Q: What does r2SCAN+D3(BJ) give for AlN (aluminium nitride) (P-6m2)?
A: The cell volume is 17.47 Å³ and the number of formula units Z is 1.

Task: estimate the DFT (PBE) result for CsCl (caesium chloride) (I4/mmm).
Answer: cell volume (Z = 18) 2450 Å³

Q: What does WC give for zinc-blende HgSe (F-43m)?
A: The cell volume is 232.4 Å³, the number of formula units Z is 4 and the volume per atom is 29.05 Å³.

Task: estimate the WC result for AuSb (Cmcm) (remark: doubtful: it relaxed to a cell whose proportions differ from the given one's by over 8%).
Answer: cell volume 188.2 Å³ and number of formula units Z 4

Q: What does r2SCAN+U give for Li2CrMoO4 (R-3m)?
A: The cell volume (hexagonal axes) is 226.1 Å³ and the number of formula units Z is 3.

Q: What does DFT (r2SCAN) give for Ag3 Au1 S2 (R-3m)?
A: The cell volume (hexagonal axes) is 456.6 Å³ and the number of atoms in the cell is 18.

Task: estimate the RPBE result for Ag2NiO2 (R-3m).
Answer: cell volume (hexagonal axes) 193.9 Å³, number of atoms in the cell 15 and volume per atom 12.92 Å³

Q: What does SevenNet-0 (machine-learned potential) give for Zr2TaRuO8 (Imm2)?
A: The cell volume is 298.8 Å³ and the number of formula units Z is 2.

Q: What does rVV10 give for S2 Se6 Te2 Ti5 (P3m1)?
A: The cell volume is 346.3 Å³ and the number of formula units Z is 1.

Q: What does DFT (r2SCAN) give for Mn1 Rh2 Sn1 (I4/mmm)?
A: The cell volume (8 atoms) is 122.1 Å³.

Q: What does MS-PBEl give for Pt2 Ta1 (I4/mmm)?
A: The cell volume is 95.45 Å³ and the number of atoms in the cell is 6.

Task: estimate the DFT (r2SCAN) result for Mn1 Ni1 Y1 (C2/m).
Answer: cell volume (Z = 4) 223.7 Å³